Calculated properties

| Compound | Symmetry | Case | experiment | Functional | Remark | Result |
|---|---|---|---|---|---|---|
| Co3BSn | No. 221 | sheared by +1.5% between the [001] and [110] axes | - | r²SCAN | - | D(E) averaged from about 0.2 eV below to about 0.2 eV above E_F 0.681 states/eV per atom; E(ε) − E(0) 0.551 meV/atom; shearing stress 1.046 GPa |
| Ta6MoW3 | Amm2 | - | - | optB88-vdW | - | D(E) averaged from about 0.2 eV below to about 0.2 eV above E_F 0.841 states/eV per atom |
| Pd3Pt | No. 65 | - | - | GGA-PBEsol | - | D(E) averaged from about 0.2 eV below to about 0.2 eV above E_F 1.990 states/eV per atom; ⟨v_F⟩ 2.737 10⁵ m/s; G_H 63.10 GPa; Young's modulus (Voigt–Reuss–Hill average) 173.2 GPa; ν (Hill average) 0.373; longitudinal sound velocity v_l (polycrystalline) 4.615 km s⁻¹ |
| MoW2Nb3 | No. 10 | - | - | HSE | - | D(E) averaged from about 0.2 eV below to about 0.2 eV above E_F 0.591 states/eV per atom |
| AlZnNi4Ti2 | No. 164 | - | - | HISS | - | D(E) averaged from about 0.2 eV below to about 0.2 eV above E_F 0.586 states/eV per atom |
| MnCrNb2 | No. 225 | - | - | HISS | - | D(E) averaged from about 0.2 eV below to about 0.2 eV above E_F 0.488 states/eV per atom; ⟨v_F⟩ 5.983 10⁵ m/s |
| Sc4CoCu2Ga | R-3m | +2.4% biaxial strain in the (10-10) plane, other dimensions held | - | HSE | - | D(E) averaged from about 0.2 eV below to about 0.2 eV above E_F 0.503 states/eV per atom; E(ε) − E(0) 12.81 meV/atom; average in-plane stress (σ_xx + σ_yy)/2 (tensile > 0) 4.723 GPa |
| SnRu3Cr2 | No. 123 | - | - | r²SCAN | - | D(E) averaged from about 0.2 eV below to about 0.2 eV above E_F 0.825 states/eV per atom; electron spin polarization in an energy window around E_F 69.76 %; largest local spin magnetic moment μ_spin 2.037 μ_B |
| ordered Sr2.5Ca0.5Cd2 | No. 123 | under biaxial strain of -1% in the (001) plane | - | LDA | - | D(E) averaged from about 0.2 eV below to about 0.2 eV above E_F 0.772 states/eV per atom |
| Ga2InPSb2 | No. 156 | under 6 GPa | - | r²SCAN | - | D(E) averaged from about 0.2 eV below to about 0.2 eV above E_F 0.068 states/eV per atom |
| SnNiAu | No. 129 | constrained to the CuNiSn lattice | - | MS-B86bl | - | D(E) averaged from about 0.2 eV below to about 0.2 eV above E_F 0.550 states/eV per atom |
| ordered Mg0.8Zn0.2Ag | - | (110) film, thickness ~9 Å, In replacing the outermost Mg atoms | - | HSE | doubtful | D(E) averaged from about 0.2 eV below to about 0.2 eV above E_F 0.294 states/eV per atom |
| Al4Ti2Y | No. 139 | (100) slab, t_film = 6.8 Å | - | rMS-RPBEl | - | D(E) averaged from about 0.2 eV below to about 0.2 eV above E_F 1.062 states/eV per atom |
| LaNi2Al3 | P6/mmm | - | - | MS-PBEl | - | D(E) averaged from about 0.2 eV below to about 0.2 eV above E_F 0.654 states/eV per atom |
| AlTi4N2S | No. 187 | - | - | r2SCAN-L | - | D(E) averaged from about 0.2 eV below to about 0.2 eV above E_F 0.519 states/eV per atom |
| Ga4YMg2 | No. 15 | (001) slab, t_film = 5.7 Å | - | r²SCAN | - | D(E) averaged from about 0.2 eV below to about 0.2 eV above E_F 0.376 states/eV per atom |
| 1T-MnSe2 | - | (0001) biaxial strain, ε_∥ = +2.25%, ε_⊥ = 0 | unstrained MnSe2 (pyrite, Pa-3): ordered moment = 5 μB (for Mn) | MS-PBEl | - | D(E) averaged from about 0.2 eV below to about 0.2 eV above E_F 0.227 states/eV per atom; ⟨v_F⟩ 4.107 10⁵ m/s; electron spin polarization in an energy window around E_F 79.76 %; largest local spin magnetic moment μ_spin 3.355 μ_B |
| La6GePb2 | No. 38 | - | - | LAK | - | D(E) averaged from about 0.2 eV below to about 0.2 eV above E_F 0.780 states/eV per atom |
| Ag4ZnCuAl2 | Cmmm | - | - | r²SCAN | - | D(E) averaged from about 0.2 eV below to about 0.2 eV above E_F 0.221 states/eV per atom |
| Au2RhSc | No. 119 | - | - | r2SCAN+SOC | - | D(E) averaged from about 0.2 eV below to about 0.2 eV above E_F 0.408 states/eV per atom; ⟨v_F⟩ 4.941 10⁵ m/s |
| NbHfTi2C4 | No. 99 | - | - | OFR2 | - | D(E) averaged from about 0.2 eV below to about 0.2 eV above E_F 0.241 states/eV per atom |
| In4P3N | No. 160 | - | - | optB88-vdW | - | D(E) averaged from about 0.2 eV below to about 0.2 eV above E_F 0.062 states/eV per atom |
| ZrHf5O3 | No. 157 | - | - | LDA (VWN) | - | D(E) averaged from about 0.2 eV below to about 0.2 eV above E_F 0.258 states/eV per atom |
| InSi5 | No. 123 | constrained to the InAl5 lattice | - | HSE | - | D(E) averaged from about 0.2 eV below to about 0.2 eV above E_F 0.454 states/eV per atom |
| In2AuCu2 | No. 156 | - | - | LDA | - | D(E) averaged from about 0.2 eV below to about 0.2 eV above E_F 0.260 states/eV per atom |
| MoNb7 | No. 123 | - | - | r2SCAN+D3(BJ) | - | D(E) averaged from about 0.2 eV below to about 0.2 eV above E_F 1.219 states/eV per atom |
| In4NAs2Bi | R3m | - | - | r²SCAN | - | D(E) averaged from about 0.2 eV below to about 0.2 eV above E_F 0.142 states/eV per atom |
| Zr2ScMg | - | (110) film, thickness ~9 Å, Zn replacing the outermost Mg atoms | - | vdW-DF2 | - | D(E) averaged from about 0.2 eV below to about 0.2 eV above E_F 1.358 states/eV per atom |
| Zr4AsSe5 | No. 12 | - | - | GGA-PBEsol | - | D(E) averaged from about 0.2 eV below to about 0.2 eV above E_F 0.399 states/eV per atom; G_H 41.45 GPa; Young's modulus (Voigt–Reuss–Hill average) 102.8 GPa; ν (Hill average) 0.240; longitudinal sound velocity v_l (polycrystalline) 4.464 km s⁻¹; aggregate shear-wave velocity V_S 2.610 km s⁻¹ |
| RuPdZn2 | Fm-3m | - | - | GGA-PBEsol | - | D(E) averaged from about 0.2 eV below to about 0.2 eV above E_F 0.736 states/eV per atom; ⟨v_F⟩ 4.436 10⁵ m/s; G_H 77.24 GPa; Young's modulus (Voigt–Reuss–Hill average) 204.1 GPa; C11 250.0 GPa; C12 159.9 GPa |
| Rh7Co | Fm-3m | - | - | SCAN+rVV10 | not the ground state | D(E) averaged from about 0.2 eV below to about 0.2 eV above E_F 1.070 states/eV per atom; electron spin polarization in an energy window around E_F -4.51 %; largest local spin magnetic moment μ_spin 2.274 μ_B |
| Mg2La3Ag | P4/mmm | - | - | HSE | - | D(E) averaged from about 0.2 eV below to about 0.2 eV above E_F 0.805 states/eV per atom |